Computed values

| Crystal | Space group | Method | Phonon entropy at 298 K calculated with r²SCAN+U [J/(mol K)] | Lowest phonon frequency at cell-doubling wave vectors (r2SCAN+U, negative if imaginary) [cm^-1] | Upper limit over lower limit of the lowest-frequency gap in the r2SCAN+U phonon spectrum (set to 1 without a gap) | Highest Γ-point phonon frequency without LO-TO splitting (r2SCAN+U) [cm^-1] | Wavenumber of the largest imaginary mode at the r²SCAN+U level (written as negative, 0 if absent) [cm^-1] | Lowest optical phonon frequency at Γ from r2SCAN+U (negative if imaginary) [cm^-1] |
|---|---|---|---|---|---|---|---|---|
| monoclinic Li3MnNiO5 | P2/c, no. 13 | harmonic phonons (r²SCAN+U, with PBEsol+U's Born charges) | 142 | 44 | 1 | 709 | 0 | 95 |
| Zn2Fe(PO4)2 | P-3 | harmonic phonons (r²SCAN+U, with PBEsol+U's Born charges) | 239 | 37 | 1.08 | 1211 | 0 | 83 |